| Crystal | Symmetry | System | Functional | Remark | Result |
|---|---|---|---|---|---|
| HfZrO4 | Pc | Al on Hf's site next to interstitial H, an ordered alloy | HSE | - | Eb for EF at midgap (positive if bound) 0.80 eV; Eb for EF at the CBM (positive if bound) 0.00 eV; Eb for neutral defects (positive if bound) 5.02 eV |
| CoPt4Ni | P4/mmm | [100] axis strained uniaxially by +1.5% | DFT-LDA | - | net magnetization 0.60 μB per atom |
| ScTaBe7 | R-3m | - | r²SCAN | - | cell volume per atom 10.8 Å3/atom |
| antimony selenoiodide | Pnma | valence-band holes | HSE06+SOC | - | 600 K Seebeck coefficient when doped to 1e+18 carriers per cubic centimeter 749 μV/K; 600 K Seebeck coefficient when doped to 1e+19 carriers per cubic centimeter 551 μV/K; 600 K Seebeck coefficient when doped to 1e+20 carriers per cubic centimeter 353 μV/K; 600 K Seebeck coefficient when doped to 1e+21 carriers per cubic centimeter 158 μV/K |
| ZrPt12In3 | P4/mmm | - | r²SCAN | - | cell volume per atom 16.2 Å3/atom |
| Ba2MgS3 | Pnma | - | r2SCAN+rVV10 | - | elastic tensor component C11 85.9 GPa; elastic tensor component C12 25.1 GPa; elastic tensor component C13 27.1 GPa; elastic tensor component C22 82.1 GPa; elastic tensor component C23 35.0 GPa; elastic tensor component C33 85.0 GPa |
| Ba2BiAs2 | Cmmm | - | r2SCAN+rVV10 | - | average interband ε₂ between 800 and 2500 nm 6.8 |
| Rh7Bi | Fm-3m | - | r²SCAN | - | imaginary part of the interband dielectric function at 3 eV 17; imaginary part of the interband dielectric function at 5 eV 6.2 |
| Ba2PdAuP2 | P-6m2 | at 2 GPa | rev-vdW-DF2 | without LO-TO splitting | maximum zone-center phonon frequency (no LO-TO splitting) 262 cm-1 |
| PrRuGe | P4/nmm | - | r²SCAN | - | resistivity temperature coefficient α at room temperature 0.35 % per K; electrical resistivity at 77 K 11 micro-ohm cm; ρ_wire (8 nm, 300 K, best of three axes) 65 micro-ohm cm; electronic mean free path λ at room temperature weighted by contribution to the current 2.9 nm; Drude scattering time τ at room temperature 7.5 fs; electronic part of the thermal conductivity at room temperature derived from the electrical resistivity via the W–F law 12 W/(m K) |
| KBa2P5O15 | Pc | - | r²SCAN | - | mean Bader basin volume V_Bader of K 21.2 Å³; mean Bader basin volume V_Bader of Ba 24.7 Å³; mean Bader basin volume V_Bader of P 2.9 Å³; mean Bader basin volume V_Bader of O 17.0 Å³ |
| Cr3Pt4Cu | P4/mmm | - | SevenNet-l3i5 (machine-learned potential) | not the ground state; without LO-TO splitting | maximum zone-center phonon frequency (no LO-TO splitting) 303 cm-1 |
| MgZn3S4 | P-43m | hydrogen interstitial defect | HSE | - | charge-state transition level (-/+) referenced to the VBM 2.33 eV; charge-state transition level (-/+) under the CBM 1.24 eV |
| C9H9F3N4O4 | P-1 | - | r2SCAN+rVV10 | - | distance to the convex hull 207 meV per atom; cohesive energy Ec 4.87 eV per atom; mass density 1.83 g/cm^3 |
| chalcopyrite silver gallium telluride | - | - | HSE06+D3 | without LO-TO splitting | maximum zone-center phonon frequency (no LO-TO splitting) 219 cm-1 |
| Li4Ca3Cr2N6 | C2/m | - | HSE | - | calculated energy gap 1.21 eV |
| Si5C3Sn2 | Imm2 | - | SevenNet-l3i5 (machine-learned potential) | - | G_VRH 30.19 GPa; Hill-averaged Young's modulus 77.24 GPa; largest normal-mode wavenumber at the simulation cell's Brillouin-zone center 854.0 cm-1; polycrystalline Poisson's ratio ν (Hill average) 0.279; polycrystalline longitudinal elastic wave velocity vl 4.774 km s⁻¹; polycrystalline transverse sound velocity 2.642 km s⁻¹ |
| Eu2(CO3)3 | C2 | - | r²SCAN | - | electron DOS effective mass 13 m_0; effective conduction band density of states (300 K) 1.2e+21 cm⁻³; CB1–CB2 separation within the CBM spin channel 0.00 eV; separation between the spin-up and spin-down conduction band minima 4.00 eV; valence-band hole effective mass 10 m_0; mdh* 4.8 m_0 |
| (101)-oriented Ti2Sn3O10 surface | P2_1 | - | r²SCAN | - | γ_surf 1.37 J/m2 |
| sapphire (aluminum oxide) | - | complex of fluorine replacing oxygen and zinc replacing aluminum | r²SCAN | - | charge-state transition level (0/+) referenced to the VBM 0.27 eV; charge-state transition level (2-/0) referenced to the VBM 6.71 eV |
| Ba3P2Se8 | P2_1/c | strontium replacing barium, atomic position 4e: 0.42, 0.52, 0.33 | r2SCAN+rVV10 with HSE06 band edges | - | charge-state transition level (0/+) referenced to the VBM 0.06 eV; charge-state transition level (0/+) under the CBM 1.98 eV |
| Cr2NiRu | P4/mmm | - | r²SCAN | - | cell volume per atom 12.4 Å3/atom |
| Ni5As4 | Pmn2_1 | - | r2SCAN+rVV10 | - | calculated energy gap 0.00 eV |
| (001)-oriented Sr2AgIrO6 surface | P-1 | O-terminated, with O and AgIrO beneath and, on the other side, Sr2O2-terminated, with O and AgIrO2 beneath | r²SCAN | - | γ_avg 0.98 J/m2; unoccupied surface-state depth (Ec − Ess) 0.15 eV; mean tensile surface stress τ (in-plane average) 0.6 N/m |